Sr₂PtAuZn₂Si₄ in No. 21 was studied in HSE06, where its volume of the conventional unit cell (20 atoms) equals 377.0 Å³.
Within r2SCAN+rVV10, Sc₂ZrTe₄ in No. 12 is found to have a volume of the conventional unit cell (14 atoms) of 394.5 Å³.
Within PBEsol, Li₇Al₃ in No. 12 is found to have a volume of the conventional unit cell (20 atoms) of 318.1 Å³.
Within PBEsol, AuInTe₂ in No. 121 is found to have a volume of the conventional unit cell of 527.7 Å³ and a number of formula units Z of 4.